When RbLiS (P-6m2) is calculated with LDA, the conventional cell volume is 69.53 Å³ and the number of formula units Z is 1. We ran HSE06 on ordered In0.8Al0.2As0.4Sb0.6 (Cm) and found that its conventional cell volume (20 atoms) is 620.4 Å³. When Mg3Zn2O5 (Immm) is calculated with MACE-MPA-0 (machine-learned potential), the conventional cell volume is 197.4 Å³, the number of formula units Z is 2 and the volume per atom is 9.869 Å³. When α-silver gallate (R-3m) is calculated with SevenNet-l3i5 (machine-learned potential), the conventional cell volume (hexagonal axes) is 150.6 Å³ and the number of atoms in the cell is 12. We ran PBEsol on Cs2VI3F (Immm) and found that its conventional cell volume (14 atoms) is 488.2 Å³. We ran r²SCAN+rVV10 on Y2O2(SeO3) (Pnma) and found that its conventional cell volume (Z = 4) is 470.4 Å³ and its volume per atom is 14.70 Å³. We ran PBE on Re4Pt5Pb (Cmmm) and found that its conventional cell volume is 324.0 Å³ and its number of atoms in the cell is 20. We ran r²SCAN+rVV10 on CsNaNi2F6 (Amm2) and found that its conventional cell volume is 261.2 Å³ and its number of formula units Z is 2. We ran r2SCAN on SrGe(BO3)2 (R-3) and found that its conventional cell volume (hexagonal axes, Z = 3) is 324.6 Å³ and its volume per atom is 10.82 Å³. When Ti4CN (I-4m2) is calculated with PBEsol, the conventional cell volume (Z = 2) is 152.3 Å³. We ran HSEsol on Rb2VI3F (Immm) and found that its conventional cell volume is 459.3 Å³ and its number of atoms in the cell is 14. We ran r²SCAN0 on Ba23Sr8VO32 (P4/mmm) and found that its conventional cell volume (Z = 1) is 1262 Å³. When Ni4Cu3In7 (P3m1) is calculated with PBEsol (remark: doubtful), the conventional cell volume is 265.8 Å³ and the number of formula units Z is 1. When Pd3Zn2O8 (C2/m) is calculated with r2SCAN, the conventional cell volume (26 atoms) is 292.4 Å³. When YAuGe (P6_3mc) is calculated with PET-OMat-S (machine-learned potential), the conventional cell volume is 127.3 Å³ and the number of atoms in the cell is 6. When K2MgTe2 (Ibam) is calculated with r²SCAN+rVV10, the conventional cell volume (Z = 4) is 739.0 Å³ and the volume per atom is 36.95 Å³. We ran r²SCAN+rVV10 on C8H20Cu4N2O18P4 (P-1) and found that its conventional cell volume (Z = 1) is 526.4 Å³. When CaAgIn5 (P4/mmm) is calculated with r2SCAN, the conventional cell volume is 175.3 Å³ and the number of atoms in the cell is 7. When Mg30CoFeO32 (P4/mmm) is calculated with r²SCAN+U, the conventional cell volume (Z = 1) is 597.8 Å³. When murashkoite (iron(III) phosphide) is calculated with PBE, the conventional cell volume (8 atoms) is 90.77 Å³. When Zn3SSeTe (Imm2) is calculated with Stillinger-Weber (force field), the conventional cell volume is 286.1 Å³ and the number of atoms in the cell is 12. We ran r2SCAN on Ca2BN2F (Pnma) and found that its conventional cell volume is 332.2 Å³ and its number of atoms in the cell is 24. We ran HSE06 on 1T-palladium diselenide (P-3m1) and found that its conventional cell volume is 60.81 Å³, its number of formula units Z is 1 and its volume per atom is 20.27 Å³. When 6H-zinc monosulfide (P6_3mc) is calculated with PBEsol+D3, the conventional cell volume (Z = 6) is 228.8 Å³.